DFT results

Formula  Symmetry  System  Functional  Result
Ca2Mg5Zn4  Immm  -  r2SCAN meta-GGA  average Bader volume per Ca atom 15.7 Å^3; average Bader volume per Mg atom 12.8 Å^3; average Bader volume per Zn atom 35.6 Å^3
CaAg2Ga3  P6/mmm  -  PET-OMAD-S (machine-learned potential)  incompressibility 68 GPa
skutterudite Co2Ge3Se3  -  -  r2SCAN meta-GGA  ab-plane hole mass 0.26 mₑ; mh* (∥ c) 0.25 mₑ
NiAs-type VP  P63/mmc  (10-11) facet, P termination above V  r2SCAN meta-GGA  vacuum work function 4.98 eV
ZnGeAsP  I212121  T/K = 300  r2SCAN meta-GGA  frequency below which phonons contribute 50% of κL 45 cm^-1; frequency below which phonons contribute 90% of κL 101 cm^-1
KRhF6  R-3m  -  r2SCAN shifted to the HSE06 gap  calculated onset–gap separation (E_onset − E_gap) 0.04 eV; energy at which direct absorption first reaches 10 per micrometre 2.09 eV; ideal solar conversion efficiency of a 0.5 micron thick PV cell without phonon-assisted absorption 7.3 %
RbGdSe2  P63/mmc  -  r2SCAN+rVV10 shifted to the HSE06 gap  n(E ⊥ c) at 589 nm 2.49; n (E ∥ c, λ = 589 nm) 2.34
Cd4ZnSe5  R3m  interstitial Se, in the growth that favours it most  r2SCAN+rVV10 with HSE06 band edges  ΔEf(q = +2) with the Fermi energy at the VBM 1.16 eV; ΔEf(q = +1) with the Fermi energy at the VBM 0.83 eV; ΔEf(q = -1) with the Fermi energy at the VBM 3.37 eV; ΔEf(q = -2) with the Fermi energy at the VBM 4.92 eV
Sc2Pd3Si2  Pbam  -  r2SCAN meta-GGA  absorption cross section per unit volume of a small sphere in water from 400 to 700 nm 14 μm²/μm³; absorption cross section per unit volume of a small sphere in water from 700 to 1350 nm 4.2 μm²/μm³
Ta2Sn  I4/mmm  -  r2SCAN meta-GGA  elastic stiffness constant C11 262 GPa; elastic stiffness constant C12 144 GPa; elastic stiffness constant C13 116 GPa; elastic stiffness constant C33 326 GPa; elastic stiffness constant C44 99.2 GPa; elastic stiffness constant C66 115 GPa
TaIrCu  Cmcm  -  DFT (PBEsol)  incompressibility 248 GPa
La2(SeO4)3  R-3c  -  r2SCAN meta-GGA  per-atom electron population of the occupied La(5d) states 1.0; lanthanum 5d band centre (filled states only, valence band top at zero) -2.85 eV; per-atom electron population of the occupied La(4f) states 0.2; lanthanum 4f band centre (filled states only, valence band top at zero) -1.81 eV; per-atom electron population of the occupied Se(4p) states 1.3; selenium 4p band centre (filled states only, valence band top at zero) -4.92 eV
La2Cu4Zn3Ga  P-4m2  -  r2SCAN meta-GGA  per-atom electron population of the occupied Zn(3d) states 10; occupied Zn 3d band centre relative to EF -7.39 eV; per-atom electron population of the occupied Ga(4s) states 1.3; occupied Ga 4s band centre relative to EF -6.29 eV; per-atom electron population of the occupied Ga(4p) states 2.7; occupied Ga 4p band centre relative to EF -2.43 eV
CsH2  C2/m  -  r2SCAN shifted to the HSE06 gap  energy at which direct absorption first reaches 1 per micrometre 3.59 eV; calculated onset–gap separation (E_onset − E_gap) 0.07 eV; energy at which direct absorption first reaches 10 per micrometre 3.89 eV; α at 589 nm (direct transitions only) 0.00 per μm; ideal solar conversion efficiency of a 0.5 micron thick PV cell without phonon-assisted absorption 0.9 %
alpha-Mg2V2O7  P21/c  at 300 K  r2SCAN meta-GGA  κL 6.9 W/(m K); κ_lat without phonon-isotope scattering 6.9 W/(m K); κph with boundary scattering for 100 nm grains 4.4 W/(m K); phonon thermal diffusivity 2.7 mm²/s; isochoric heat capacity Cv 2.53 MJ/(m³ K); Cv-weighted anharmonic phonon linewidth as % of frequency 1.4
Ti2CrNiRh2Al2  P-4m2  -  r2SCAN meta-GGA  average volume per atom 13.7 Å³/atom